DFT results

Na3Pt2H9 (P-3m1) by r²SCAN → magnetic moment 0.00 μB per formula unit
NdYIn2Al4 (P4/mmm) by LDA+U (remark: another spin order may be lower) → total magnetic moment 0.81 μB/formula unit
tetragonal CrGeAl2 (I4/mmm) by r2SCAN-L → net moment 0.00 μB/formula unit
tetragonal RuCaSiH (P4/nmm) by r²SCAN → total magnetic moment 0.00 μB per formula unit